When NbSi (Cmcm) is calculated with GGA-PBEsol, the formation energy is -0.65 eV per atom.

When Cu2In5La4 (#10) is calculated with r²SCAN, the formation energy is -0.45 eV per atom.

When As4BaGe2Rh2 (#140) is calculated with r²SCAN, the formation energy is -0.48 eV per atom.

When BaCdP2Rb2 (#26) is calculated with r2SCAN+rVV10, the formation energy is -0.69 eV per atom.

When AlHgITe (#156) is calculated with r2SCAN+rVV10, the formation energy is -0.40 eV per atom.

When Cu2HfSc3 (#99) is calculated with GGA-PBEsol, the formation energy is -0.11 eV per atom.

When Al2Si (#51) is calculated with r²SCAN, the formation energy is 0.03 eV per atom.

When C8H7BrO (#9) is calculated with r2SCAN+rVV10, the formation energy is -0.12 eV per atom.

When AgCuO3 (#3) (periodic 2/2 multilayer) is calculated with optB88-vdW (remark: doubtful: it includes the strain energy of another functional's geometry), the formation energy is -0.42 eV per atom.

When As13GaRe6 (#160) is calculated with r²SCAN, the formation energy is -0.15 eV per atom.

We ran OFR2 on C3Nb3TaV2 (#156) (remark: doubtful: it includes the strain energy of another functional's geometry) and found that its formation energy is -0.56 eV per atom.

We ran MACE-MPA-0 (machine-learned potential) on ILa2O4Yb (#123) and found that its formation energy is -2.92 eV per atom.

We ran r²SCAN on CoCuInTi (#216) and found that its formation energy is -0.12 eV per atom.

When ScHf2B2N2 (P63/mmc) is calculated with optB86b-vdW, the formation energy is -1.62 eV per atom.

When C2CdMgN4 (#166) is calculated with HSE, the formation energy is -0.25 eV per atom.

We ran GGA-PBE on wurtzite zinc oxide (#186) and found that its formation energy is -1.42 eV per atom. As measured, it has a formation enthalpy of -348.3 kJ/mol, or -1.805 eV/atom (zincite, 298 K).

When Cu2SiTe4Zn (#1) is calculated with GGA-PBEsol, the formation energy is -0.13 eV per atom.

We ran MS2 on Li2Mo2O5(SeO3)2 (Pmn21) and found that its formation energy is -1.64 eV per atom.

We ran SCAN on CuLi2Rh3S6 (#148) (remark: doubtful: it includes the strain energy of another functional's geometry) and found that its formation energy is -0.79 eV per atom.

When Al4NPAs2 (Pmm2) is calculated with HSE (remark: doubtful: it includes the strain energy of another functional's geometry), the formation energy is -0.67 eV per atom.

We ran RPA@r2SCAN on beta-Cr2N (P-31m) and found that its formation energy is -0.39 eV per atom. In experiments on Cr2N (P-31m), the formation enthalpy is -30.5 kcal/mol (298 K).

We ran r²SCAN on CaN2Th (#141) and found that its formation energy is -1.64 eV per atom.

We ran r2SCAN+rVV10 on Bi2S6ScTl3 (#12) and found that its formation energy is -0.87 eV per atom.

We ran GGA-PBEsol on Cu4GdSc (#11) and found that its formation energy is -0.21 eV per atom.